First-principles data

- hafnium(IV) nitride (Hf₃N₄) (C2/m, monoclinic), phosphorus-on-nitrogen substitution, 4i site at (0.38, 0, 0.11), under the growth conditions most favorable for the defect: r2SCAN with HSE06 band edges (remark: further charges may be stable) defect formation energy at the valence band maximum (q = +4) -2.99 eV, defect formation energy at the valence band maximum (q = +1) 1.09 eV, defect formation energy at the valence band maximum (q = 0) 1.82 eV
- arsenic pentaselenide (As₂Se₅) (Fdd2, orthorhombic): r2SCAN+rVV10 V/N 30.6 A^3/atom